Within MACE-MPA-0 (machine-learned potential), rock-salt LaSe is found to have a volume of the conventional unit cell (8 atoms) of 227.1 Å³ and a volume per atom of 28.38 Å³.
Ge3TiO8 (Pmmm) was studied in rigid-ion Morse (force field), where its unit cell volume equals 115.9 Å³ and its number of formula units Z equals 1.
monoclinic NiRuS4 (#14) was studied in r²SCAN, where its unit-cell volume equals 181.4 Å³ and its number of formula units Z equals 2.
Within r2SCAN+D3(BJ)-ATM, tetragonal MoGe2 is found to have a volume of the unit cell (6 atoms) of 89.33 Å³ and a volume per atom of 14.89 Å³.
hexagonal LiZnGe (#187) was studied in r²SCAN, where its unit-cell volume equals 144.8 Å³ and its number of formula units Z equals 3.
AlBN2 (R3m) was studied in SCAN, where its conventional cell volume (hexagonal axes) equals 98.04 Å³ and its number of atoms in the cell equals 12.
monoclinic Li2UTe3 (#12) was studied in PBEsol, where its cell volume (Z = 4) equals 640.0 Å³.
Within HSE12s, monoclinic RbK2NaCl4 (#10) is found to have a conventional cell volume of 245.7 Å³, a number of formula units Z of 1 and a volume per atom of 30.71 Å³.
Within r²SCAN, rhombohedral In3B4P6As (#160) is found to have a unit cell volume (hexagonal axes) of 734.5 Å³ and a number of atoms in the cell of 42.
tetragonal Mg5PdIn (#123) was studied in r2SCAN+SOC, where its unit-cell volume equals 147.8 Å³ and its number of formula units Z equals 1.
Within r2SCAN+rVV10, Hg9Zn11Se16S4 (I-4) is found to have a unit cell volume (80 atoms) of 1951 Å³.
Within r2SCAN+rVV10, cubic TaRhCoCu (#216) is found to have a unit cell volume (16 atoms) of 209.9 Å³.